crystal  symmetry  functional  Fröhlich coupling constant α_h  electron Fröhlich coupling constant
ZrSiO4  I41/amd  r2SCAN  3.9  4.7